* Mo₅Ru₃ (P4/mmm, No. 123): HSEsol density of electronic states g(E) within roughly 0.2 eV on either side of the Fermi level 0.863 states/eV per atom
* SrNi₂Ga₂ (P4/nmm, No. 129), (1 0 0)-oriented surface, 4.2 Å thick film: HSE06 (remark: doubtful) density of electronic states g(E) within roughly 0.2 eV on either side of the Fermi level 0.325 states/eV per atom
* Sc₂MnCo₃ (P3̄m1, No. 164): PBEsol density of electronic states g(E) within roughly 0.2 eV on either side of the Fermi level 0.422 states/eV per atom, near-EF spin polarization 41.27 %, highest spin magnetic moment among all atomic sites 3.022 Bohr magnetons
* CmAs, (001)-oriented slab, thickness ≈ 12 Å, Y substituted for the outermost Cm: PBEsol density of electronic states g(E) within roughly 0.2 eV on either side of the Fermi level 0.115 states/eV per atom, highest spin magnetic moment among all atomic sites 6.651 Bohr magnetons
* PdIr₃Ge₂ (P6̄m2, No. 187): BEEF-vdW density of electronic states g(E) within roughly 0.2 eV on either side of the Fermi level 0.487 states/eV per atom
* Ba₂InSbP (P2₁/m, No. 11), under an applied pressure of 2 GPa: r2SCAN density of electronic states g(E) within roughly 0.2 eV on either side of the Fermi level 0.469 states/eV per atom
* VAu₈ (I4/mmm, No. 139), (1 1 0)-oriented surface, 18.5 Å thick film: r2SCAN (remark: not the ground state; doubtful) density of electronic states g(E) within roughly 0.2 eV on either side of the Fermi level 0.549 states/eV per atom, near-EF spin polarization 34.82 %
* TaMoN₂ (P3̄m1, No. 164): r2SCAN density of electronic states g(E) within roughly 0.2 eV on either side of the Fermi level 0.390 states/eV per atom, average vF 6.239 10⁵ m/s
* VMoRu (P4/nmm, No. 129): r2SCAN+SOC density of electronic states g(E) within roughly 0.2 eV on either side of the Fermi level 0.668 states/eV per atom
* PbGe₃ (P4̄m2, No. 115), at the lattice parameters of SnGe₃: LDA density of electronic states g(E) within roughly 0.2 eV on either side of the Fermi level 0.084 states/eV per atom
* ZrS₂ (P6₃mc, No. 186), at the lattice parameters of VS₂: r2SCAN density of electronic states g(E) within roughly 0.2 eV on either side of the Fermi level 0.257 states/eV per atom
* PtPdSi₄ (R3̄m, No. 166): r2SCAN density of electronic states g(E) within roughly 0.2 eV on either side of the Fermi level 0.295 states/eV per atom
* MoNi2Ru (P4/mmm): PBEsol density of electronic states g(E) within roughly 0.2 eV on either side of the Fermi level 1.575 states/eV per atom, average vF 2.567 10⁵ m/s, G_VRH 114.8 GPa, Young's modulus (Voigt–Reuss–Hill average) 301.9 GPa, second-order elastic constant C11 437.1 GPa, second-order elastic constant C12 186.3 GPa
* IrPdSi (F4̄3m, No. 216): LDA+SOC density of electronic states g(E) within roughly 0.2 eV on either side of the Fermi level 0.367 states/eV per atom
* RhPt₅ (Cmmm, No. 65), +1.5% equibiaxial strain in (010): HSE06 density of electronic states g(E) within roughly 0.2 eV on either side of the Fermi level 1.350 states/eV per atom, strain-induced change in total energy 5.697 meV/atom, avg. in-plane stress (+ = tension) 3.380 GPa
* LiMgPtP (F4̄3m, No. 216): PBEsol density of electronic states g(E) within roughly 0.2 eV on either side of the Fermi level 0.128 states/eV per atom
* Rh5CoAl4 (P4/mmm), (110) surface, 8.3 Å film: vdW-DF density of electronic states g(E) within roughly 0.2 eV on either side of the Fermi level 0.684 states/eV per atom, near-EF spin polarization -30.34 %, highest spin magnetic moment among all atomic sites 2.018 Bohr magnetons
* BaMg₂Zn₂ (I4/mmm, No. 139): MS2 density of electronic states g(E) within roughly 0.2 eV on either side of the Fermi level 0.761 states/eV per atom
* YZrP₂ (R3̄m, No. 166), (101̄0)-oriented surface, 7.7 Å thick film: r2SCAN+D3(BJ) density of electronic states g(E) within roughly 0.2 eV on either side of the Fermi level 0.631 states/eV per atom
* SrCu₅ (F4̄3m, No. 216), at the lattice parameters of SrAu₅: r2SCAN density of electronic states g(E) within roughly 0.2 eV on either side of the Fermi level 0.474 states/eV per atom
* Co₃Pd (Pmmn, No. 59): PBEsol+SOC density of electronic states g(E) within roughly 0.2 eV on either side of the Fermi level 0.755 states/eV per atom, highest spin magnetic moment among all atomic sites 1.772 Bohr magnetons, maximum absolute local orbital moment 0.081 Bohr magnetons
* B2 RhAl, +0.75% equibiaxial strain in (001): LAK density of electronic states g(E) within roughly 0.2 eV on either side of the Fermi level 0.275 states/eV per atom, average vF 5.539 10⁵ m/s, strain-induced change in total energy 1.770 meV/atom, avg. in-plane stress (+ = tension) 2.782 GPa
* CaSi₂ (P6/mmm, No. 191), at the lattice parameters of BaSi₂: r2SCAN density of electronic states g(E) within roughly 0.2 eV on either side of the Fermi level 0.509 states/eV per atom
* dhcp Pd, under uniaxial strain of +0.8% in the [112̄0] direction: LDA density of electronic states g(E) within roughly 0.2 eV on either side of the Fermi level 2.217 states/eV per atom, average vF 2.332 10⁵ m/s
* Pt₄GeS₅ (R3̄m, No. 166): r2SCAN density of electronic states g(E) within roughly 0.2 eV on either side of the Fermi level 0.429 states/eV per atom
* La₂PdCu (P4/mmm, No. 123): optB88-vdW density of electronic states g(E) within roughly 0.2 eV on either side of the Fermi level 1.053 states/eV per atom, average vF 3.896 10⁵ m/s, G_VRH 16.13 GPa, Young's modulus (Voigt–Reuss–Hill average) 44.57 GPa, second-order elastic constant C11 88.78 GPa, second-order elastic constant C12 51.28 GPa
* TiMnPtTl (F-43m): TASK (remark: doubtful) density of electronic states g(E) within roughly 0.2 eV on either side of the Fermi level 0.990 states/eV per atom, average vF 3.204 10⁵ m/s, near-EF spin polarization -64.84 %, highest spin magnetic moment among all atomic sites 4.016 Bohr magnetons
* Fe₃Ni₄Si (I4/mmm, No. 139): r2SCAN density of electronic states g(E) within roughly 0.2 eV on either side of the Fermi level 0.628 states/eV per atom, near-EF spin polarization -49.17 %, G_VRH 76.15 GPa, Young's modulus (Voigt–Reuss–Hill average) 199.2 GPa, second-order elastic constant C11 202.8 GPa, second-order elastic constant C12 128.1 GPa
* HfZrSn (Pnma, No. 62), (1 0 0)-oriented surface, 11.7 Å thick film: r2SCAN density of electronic states g(E) within roughly 0.2 eV on either side of the Fermi level 1.033 states/eV per atom
* Hf₂PdCu (P4/mmm, No. 123), (1 1 0)-oriented surface, 9.2 Å thick film: HISS density of electronic states g(E) within roughly 0.2 eV on either side of the Fermi level 0.698 states/eV per atom
* V₂IrC (R3m, No. 160), under uniaxial strain of +1% in the [112̄0] direction: PBEsol density of electronic states g(E) within roughly 0.2 eV on either side of the Fermi level 0.586 states/eV per atom, average vF 3.054 10⁵ m/s, strain-induced change in total energy 1.489 meV/atom, σ_uniaxial (tensile > 0) 4.054 GPa
* MoIr2 (I41/amd), (001) surface, 11.5 Å film: PBEsol density of electronic states g(E) within roughly 0.2 eV on either side of the Fermi level 0.883 states/eV per atom